First-principles data

crystal	space group	theory	result	experiment
KCa2InCl6	R3	PET-MAD-S 1.6 (machine-learned potential)	lowest optical phonon frequency at Γ (imaginary shown as negative) 43.71 cm^-1	-
rhombohedral MgSnF6 (magnesium hexafluorostannate)	R-3	hybrid DFT (HSE06)	calculated E_gap 7.80 eV	-
Ca2Ag2Ga	Immm	DFT (r2SCAN)	ε_1 at 633 nm -12; optical dielectric constant (imaginary part, 633 nm) 11	-
Cu2O	Cmcm	HSE12s	calculated E_g^dir 2.711 eV	Cu2O (cubic, Pn-3m): band gap = 2.17 eV (298 K)